Within r2SCAN, Al₂CuLiS₄ [I-4] is found to have a formation energy of -1.2 eV atom⁻¹.

A (110) slab of Ti₃HfBa₄O₁₂ [I4mm] (terminated by a half-occupied layer of O, with Ba₂Ti₂O₂ beneath, from the bulk band edges) was studied in r2SCAN, where its surface IP equals 6.0 eV.

AuNi₂Zn₉ [P4/mmm] was studied in r2SCAN, where its mean density of states in a window of roughly ±0.4 eV centred on EF equals 0.295 states/eV per atom.

Within r2SCAN, BiCo₆Sc₁₂ [Im-3] is found to have a mean atomic volume of 19 Å3/atom.